Computed values

According to PBEsol, LiAgO [Cmmm] has a cell volume V of 142.6 Å³ and a number of formula units Z of 4.
According to MACE-MPA-0 (machine-learned potential), MgPb3SnTe5 [R3m] has a cell volume V (hexagonal axes, Z = 3) of 994.0 Å³ and a volume per atom of 33.13 Å³.
At the r2SCAN level, WMo3 [Fm-3m] shows a cell volume V of 251.3 Å³ and a number of formula units Z of 4.
According to PET-MAD-S 1.6 (machine-learned potential), Ga7N4P3 [R3m, no. 160] has a cell volume V (hexagonal axes) of 623.7 Å³ and a number of formula units Z of 3.
At the r2SCAN+rVV10 level, RbAg3S2 [P-3m1] shows a cell volume V (6 atoms) of 161.1 Å³.
According to r2SCAN, TiBaS3 [P4mm, no. 99] has a cell volume V (5 atoms) of 113.2 Å³.
According to PBEsol, Mo8Sn [I4/mmm] has a cell volume V (18 atoms) of 288.2 Å³ and a volume per atom of 16.01 Å³.
At the MACE-MPA-0+D3(BJ) (machine-learned potential) level, La2GeI2 [P-3m1] shows a cell volume V (Z = 1) of 180.9 Å³ and a volume per atom of 36.19 Å³.
At the HSE06 level, Sn2ZnMgSe3Te [Cm, no. 8] shows a cell volume V (16 atoms) of 448.7 Å³.
At the PET-OMAD-S (machine-learned potential) level, TiNiAl2 [Cmcm] shows a cell volume V (Z = 4) of 227.8 Å³.
At the r2SCAN level, Cd3K5F12 [P-62m, no. 189] shows a cell volume V (Z = 1) of 340.6 Å³.
At the PBE level, Re2CrTi [Fm-3m, no. 225] shows a cell volume V (16 atoms) of 226.4 Å³.
At the r2SCAN level, IrCo2Ti3 [P4/mmm, no. 123] shows a cell volume V of 83.22 Å³ and a number of formula units Z of 1.
According to LDA, MnGe2 [Fmmm, no. 69] has a cell volume V of 156.7 Å³ and a number of formula units Z of 4.
According to r2SCAN, MoMg3P4 [Pmn2_1, no. 31] has a cell volume V of 379.0 Å³ and a number of atoms in the cell of 16.
At the r2SCAN+rVV10 level, Sc2Ge2O7 [P2_1/c, no. 14] shows a cell volume V of 537.2 Å³, a number of formula units Z of 4 and a volume per atom of 12.21 Å³.
According to rVV10, Pt3Nb2S8 [P-3m1] has a cell volume V of 332.2 Å³ and a number of atoms in the cell of 13.
According to HSE06, In2Au2Co [P3m1, no. 156] (remark: doubtful) has a cell volume V of 99.70 Å³ and a number of formula units Z of 1.
According to PBE, Ti3NbO8 [C222, no. 21] has a cell volume V (Z = 2) of 290.8 Å³.
According to HSE06, Al2Rh2Ru2TiZr [I-42d, no. 122] has a cell volume V of 461.8 Å³ and a number of formula units Z of 4.
At the r2SCAN level, WTa2N3 [P3, no. 143] shows a cell volume V (Z = 2) of 135.1 Å³ and a volume per atom of 11.26 Å³.
At the r2SCAN level, RhGeSe [P21] shows a cell volume V of 214.7 Å³, a number of atoms in the cell of 12 and a volume per atom of 17.89 Å³.
At the PBE+U level, GaEuMg [Pnma, no. 62] shows a cell volume V of 319.6 Å³ and a number of formula units Z of 4.
According to PET-OMat-S (machine-learned potential), Zn5La [P6/mmm, no. 191] has a cell volume V of 110.3 Å³ and a number of formula units Z of 1.
According to AM05, Si2GeC [Cm] has a cell volume V (24 atoms) of 357.7 Å³.
At the LDA level, Ru2Ni [P-3m1, no. 164] shows a cell volume V of 36.91 Å³ and a number of formula units Z of 1.
At the r2SCAN level, Ga3ZnZr4 [Pmm2, no. 25] shows a cell volume V of 153.8 Å³, a number of formula units Z of 1 and a volume per atom of 19.22 Å³.
According to PBEsol, fcc Re has a cell volume V (4 atoms) of 58.42 Å³ and a volume per atom of 14.61 Å³.
At the LDA level, NiO2 [P6_3/mmc, no. 194] shows a cell volume V of 62.07 Å³ and a number of formula units Z of 2.
According to revPBE, rock-salt LiBr [Fm-3m] has a cell volume V (Z = 4) of 176.6 Å³ and a volume per atom of 22.08 Å³.
At the r2SCAN+rVV10 level, Ba2Se2S [I41md] shows a cell volume V (Z = 4) of 595.6 Å³.
According to r2SCAN, Ti2ZnN [Cmcm] has a cell volume V (16 atoms) of 201.3 Å³.